Computed values

SrNH (space group Pnma) was studied in DFT (r2SCAN), where its rms displacement at 298 K (Sr, a) equals 0.088 Å, its rms displacement at 298 K (Sr, b) equals 0.096 Å, its rms displacement at 298 K (Sr, c) equals 0.107 Å, its rms displacement at 298 K (N, a) equals 0.103 Å, its rms displacement at 298 K (N, b) equals 0.106 Å and its rms displacement at 298 K (N, c) equals 0.127 Å.
Zr2Te3SeCl4 (space group Cm) (+1.5% shear strain between [100] and [010]) was studied in r2SCAN0, where its theoretical smallest direct gap equals 2.417 eV, its energy relative to the unstrained cell equals 0.555 meV/atom and its shear stress equals 0.386 GPa.
Within r2SCAN+rVV10, the Tl4PdI6(100) surface (space group P4/mnc) is found to have a surface energy of 0.3 J/m².
Within DFT (r2SCAN), ScMgNi5 (space group P3m1) is found to have a volume of 13 Å³ per atom.
Within r2SCAN+rVV10, CsThCuPo3 (space group Pnma) (remark: another defect is cheaper) is found to have an energy of the cheapest swap of two unlike atoms of 2.34 eV.
Sr3SeS2 (space group P-3m1) (at 300 K) was studied in r2SCAN+rVV10, where its frequency below which heat is carried in 100 nm grains (50%) equals 81 cm-1 and its frequency below which heat is carried in 100 nm grains (90%) equals 132 cm-1.
In experiments on TeO2 (Pbca), the density is 5.9 g/cm³ (tellurite). In experiments on TeO2 (P41212), the cohesive energy is 3.495 eV per atom. beta-tellurium dioxide was studied in DFT (r2SCAN), where its density equals 5.50 g/cm³, its energy above competing phases equals 33 meV/atom and its cohesive energy equals 3.67 eV/atom.
AlB2P3 (space group Imm2) was studied in DFT (r2SCAN), where its volume equals 14 Å³ per atom.
Experimentally, FeNi3 (Pm-3m) has a saturation magnetisation of 1.21 T (aged for maximum atomic ordering, approximate value). FeNi3 (space group P-6m2) was studied in r2SCAN + spin-orbit coupling, where its spin magnetisation equals 1.28 T.
Within r2SCAN+rVV10, ZnMnAl4Se8 (space group P-4) is found to have an electrons per atom (filled shells, Zn 3d) of 10, a band centre from the valence band top (filled shells, Zn 3d) of -6.31 eV, an electrons per atom (filled shells, Mn 3d) of 5.3, a band centre from the valence band top (filled shells, Mn 3d) of -2.38 eV, an electrons per atom (filled shells, Al 3p) of 1.7 and an electrons per atom (filled shells, Se 4p) of 4.7.
Mg6In2Al (space group P-62m) was studied in DFT (r2SCAN), where its unscreened plasma energy of free electrons equals 6.29 eV, its least unscreened plasma energy over polarisations equals 5.67 eV, its lowest plasmon equals 11.75 eV, its plasmonic quality −ε1/ε2 at 633 nm equals 1.1, its sunlight absorbed by an opaque piece equals 21 % and its daylight through a 10 nm film equals 12 %.
Within DFT (r2SCAN), Y6BS5 (space group C2/m) is found to have a shear modulus of 61.4 GPa, a Young's modulus of 151 GPa, a Poisson ratio of 0.23, a density of 4.63 g/cm³, a hydrostatic bulk modulus of 92.1 GPa and a universal anisotropy index of 0.59.